W₂Zr₂C₃ (Imm2) by r²SCAN → formation energy -0.41 eV per atom
LaPt (Cmcm) by PET-OMATPES (a learned potential that was trained on r2SCAN), at its own relaxed structure and not DFT's → formation energy -1.30 eV per atom; vs lab value: formation enthalpy -199 kJ/mol, or -1.03 eV/atom (298 K, high temperature calorimetry)
Ta3NbCr8 (P-4m2) by GGA-PBEsol → formation energy -0.10 eV per atom
In₅Pd₂Ba (Immm) by mBEEF (remark: doubtful: it includes the strain energy of another functional's geometry) → formation energy -0.63 eV per atom
BiMnSe₂Br (Pnma) by MACE-MPA-0 (machine-learned potential) (remark: not the ground state) → formation energy -0.59 eV per atom
TiHf₅N₅ (C2/m) by r²SCAN → formation energy -1.72 eV per atom
Sr₂AsBr (R3̄m) by r²SCAN → formation energy -1.85 eV per atom
Ag₁₂MoCr₂ (I4/m) by GGA-PBEsol → formation energy 0.32 eV per atom
Mg₂Si₂As₃P (C2) by r²SCAN → formation energy -0.45 eV per atom
SnWMoS6 (Cm), sheet, 1 layer by mBEEF (remark: doubtful: it includes the strain energy of another functional's geometry) → formation energy -0.44 eV per atom
PmO₂H (P2₁/m) by r²SCAN → formation energy -2.77 eV per atom
Pd₃Te₂Se₆ (R3̄) by r²SCAN → formation energy -0.21 eV per atom
AgCsO₂ (Cmcm) by r²SCAN → formation energy -0.77 eV per atom
AuAgSr (C2/m) by r²SCAN → formation energy -0.57 eV per atom
BaIrP₂O₈ (C2/m) by r²SCAN → formation energy -2.26 eV per atom
Al₄As₃Sb (I4̄2m) by GGA-PBEsol → formation energy -0.33 eV per atom
CuZr₂Ge₄ (Cmcm) by r²SCAN → formation energy -0.56 eV per atom
SnZrS₂TeSe (Cc), 1/1 superlattice by GGA-PBEsol → formation energy -0.80 eV per atom
CaCd (Fd-3m) by r²SCAN → formation energy -0.26 eV per atom
SnZnCu₂SeSTe₂ (Cm) by r²SCAN → formation energy -0.37 eV per atom
Co₅Fe (C2/m) by r²SCAN → formation energy 0.00 eV per atom
TiHf6Zr2 (Amm2) by AM05 → formation energy 0.05 eV per atom
Ca2Zr7O16 (C2/m) by r²SCAN → formation energy -3.62 eV per atom
CrCuO₃ (C2/m) by r2SCAN+U → formation energy -1.51 eV per atom